r²SCAN+rVV10 predicts that Cs4 Se14 Zr3 (C2/c) has a formation energy from the elements of -1.22 eV atom⁻¹.

DFT-r2SCAN gives Br3 Nb1 Se1 (P2/c) a formation energy from the elements of -1.00 eV atom⁻¹.

r²SCAN+rVV10 predicts that Ca1 O6 V2 (C2/m) has a formation energy from the elements of -2.85 eV atom⁻¹. In experiments on it, the formation enthalpy is -2329.3 kJ/mol (single crystal, 298 K).

DFT-r2SCAN predicts that B1 Pt5 Tc4 (R3m) has a formation energy from the elements of -0.14 eV atom⁻¹.

DFT-r2SCAN predicts that Ba1 O8 Tl4 V2 (I422) has a formation energy from the elements of -1.94 eV atom⁻¹.

SCAN gives TiO2(B) (remark: doubtful: it includes the strain energy of another functional's geometry) a formation energy from the elements of -3.39 eV atom⁻¹. Experimentally, TiO2 (rutile, P42/mnm) has a formation enthalpy of -218 kcal/mol.

r²SCAN+U gives Bi3 Fe4 La1 O12 (Pm) a formation energy from the elements of -1.83 eV atom⁻¹.

DFT-PBE gives Gd5 H7 S4 (R3m) a formation energy from the elements of -1.31 eV atom⁻¹.

DFT-r2SCAN gives Al5 Mo1 Ti1 W1 (P4/mmm) (remark: doubtful: it includes the strain energy of another functional's geometry) a formation energy from the elements of -0.21 eV atom⁻¹.

r²SCAN+rVV10 predicts that Cs2NaBiCl6 (Fm-3m) has a formation energy from the elements of -1.94 eV atom⁻¹.

DFT-PBE gives CrNb3N3 (Pm-3m) a formation energy from the elements of -0.78 eV atom⁻¹.

DFT-r2SCAN gives Mg1 O6 Zn5 (R3) a formation energy from the elements of -1.87 eV atom⁻¹.

DFT-r2SCAN gives Ba1 O4 W1 (I4_1/amd) a formation energy from the elements of -2.83 eV atom⁻¹. As measured, Ba1 O4 W1 (I41/a) has a formation enthalpy of -402 kcal/mol (298 K).

r²SCAN+D4 predicts that Cl1 Cu1 Hg1 Se1 (Pbam) has a formation energy from the elements of -0.47 eV atom⁻¹.

DFT-PBE predicts that Cu1 Li1 Na2 S2 (Ibam) has a formation energy from the elements of -0.93 eV atom⁻¹.

DFT-r2SCAN predicts that Bi4 Pd3 Sm3 (I-43d) has a formation energy from the elements of -0.87 eV atom⁻¹.

DFT-r2SCAN predicts that RbOH·2H2O (P4mm) has a formation energy from the elements of -1.22 eV atom⁻¹. In experiments on RbOH(H2O)2 (phase not stated), the formation enthalpy is -250.8 kcal/mol (298 K).

DFT-PBE gives Na3BS3 (P321) a formation energy from the elements of -0.93 eV atom⁻¹.

DFT-r2SCAN predicts that Co10 Ge5 Mn4 Ta1 (I4/m) has a formation energy from the elements of -0.28 eV atom⁻¹.

DFT-r2SCAN predicts that Tl2TeCl6 (Fm-3m) has a formation energy from the elements of -0.97 eV atom⁻¹.

DFT-r2SCAN gives Ga1 Pt1 Zr1 (F-43m) a formation energy from the elements of -0.94 eV atom⁻¹.

DFT-PBE predicts that Na2 O2 (P6_3/mmc) has a formation energy from the elements of -1.04 eV atom⁻¹. In the lab, Na2 O2 (P-62m) shows a formation enthalpy of -510.9 kJ/mol (298 K).

DFT-r2SCAN predicts that Cs3 Ga1 O6 W1 (P1) has a formation energy from the elements of -2.19 eV atom⁻¹.

DFT-PBE predicts that Ca1 Mg3 O4 (Pm-3m) has a formation energy from the elements of -2.66 eV atom⁻¹.